Ba4LaRu3O12 (C2/m); r2SCAN meta-GGA; conventional cell volume (Z = 2): 609.2 Å³
LaAuPdGe2 (I-4m2, #119); DFT (PBEsol); volume of the conventional unit cell (10 atoms): 196.1 Å³
W2MoReS8 (P3m1, #156); rVV10; unit cell volume (Z = 1): 222.3 Å³; volume per atom: 18.53 Å³
CaIn2Te4 (I-4, #82); r2SCAN+rVV10; cell volume (14 atoms): 507.6 Å³; volume per atom: 36.26 Å³
ordered Cs0.2Na0.8H (C2/m, #12); r2SCAN meta-GGA; unit cell volume: 365.2 Å³; number of atoms in the cell: 20
Ni2Ga2Ge (P3m1, #156); r2SCAN meta-GGA; volume of the conventional unit cell: 68.65 Å³; number of formula units Z: 1; volume per atom: 13.73 Å³
Cs2NiF6 (Fm-3m, #225); DFT-LDA; cell volume (Z = 4): 617.3 Å³
Sn4Ge10SiC (Pm, #6); GFN1-xTB (tight binding); unit cell volume (16 atoms): 372.8 Å³
ordered TiPtGe0.5Si0.5 (Pmn2_1, #31); DFT (PBEsol); cell volume V (12 atoms): 179.3 Å³
CuAgCdSiTe4 (I-4, #82); PET-OMat-S (machine-learned potential); unit cell volume (16 atoms): 487.3 Å³; volume per atom: 30.46 Å³
CaFe2O2S2 (C2/c); r2SCAN meta-GGA; unit cell volume: 536.5 Å³; number of formula units Z: 4
LaSbSc2O6 (R32); DFT (PBEsol); unit cell volume (hexagonal axes, Z = 3): 386.1 Å³
InAlTe3 (Cc, #9); PET-OMAD-S (machine-learned potential); volume of the unit cell (Z = 4): 658.4 Å³
SrNbVO6 (P21/c); r2SCAN meta-GGA; unit cell volume (Z = 4): 606.2 Å³
VMoB (Cmcm, #63); DFT (PBEsol); unit-cell volume: 133.6 Å³; number of formula units Z: 4
TiGeO4 (I41md); r2SCAN meta-GGA; unit cell volume (Z = 4): 237.1 Å³
rock-salt VO (Fm-3m, #225); rev-vdW-DF2; volume of the conventional unit cell: 74.80 Å³; number of atoms in the cell: 8
VSi2 (Cmcm, #63); r2SCAN+rVV10; cell volume V (Z = 4): 153.7 Å³
ZrZn2Al (P4/mmm); r2SCAN meta-GGA; cell volume V (4 atoms): 66.08 Å³
HfAu2Ga (P4/mmm, #123); SevenNet-l3i5 (machine-learned potential) (remark: doubtful: it relaxed to a cell whose proportions differ from the given one's by over 8%); volume of the unit cell (Z = 1): 73.34 Å³
LiInS2 (Pmc21); HSE06+D3; volume of the unit cell (8 atoms): 172.5 Å³; volume per atom: 21.56 Å³
Mg3Zn2S3Se2 (R3m, #160); CHGNet 0.3.0 (machine-learned potential); cell volume (hexagonal axes): 705.3 Å³; number of formula units Z: 3
Zr3MoC4 (C2/m); r2SCAN meta-GGA; conventional cell volume: 195.8 Å³; number of atoms in the cell: 16
15R-SiC (R3m); non-SCC DFTB (tight binding); unit cell volume (hexagonal axes, Z = 15): 316.3 Å³